| Crystal | Space group | System | Theory | Sommerfeld parameter γ [mJ/(mol K²)] |
|---|---|---|---|---|
| L21 NbCo$_2$Al | - | at p = 2 GPa | PBEsol+DMFT | 24.960 |
| Zr2NbVC2N2 | Pmm2 | 1 + 1 superlattice | PBEsol+DMFT | 5.800 |
| Ta$_2$Mo | I4/mmm | (110) surface plane, slab thickness = 4.5 Å | PBEsol+DMFT | 8.889 |
| MoNiAs | P-62m | - | PBEsol+DMFT | 7.656 |
| RhPdNiAl | F-43m | (110) surface, 8.4 Å film | PBEsol+DMFT | 51.56 |
| LaRu | P6$_3$/mmc | - | PBEsol+DMFT | 2.222 |
| MAX-phase V$_2$GaC | - | (10-10) plane strained biaxially by +2.4% | PBEsol+DMFT | 6.744 |
| Rh$_2$Co$_3$ | I4/mmm | at p = 6 GPa | PBEsol+DMFT | 56.45 |
| RuCo$_2$Ag | P3m1 | (11-20) surface plane, slab thickness = 5.3 Å | PBEsol+DMFT | 106.16 |
| Nb$_2$Fe$_3$Co | P6$_3$/mmc | - | PBEsol+DMFT | 31.224 |
| Ti$_6$NO$_2$ | P-31m | - | PBEsol+DMFT | 17.847 |
| LaNi$_2$As$_2$ | Fmmm | - | PBEsol+DMFT | 6.355 |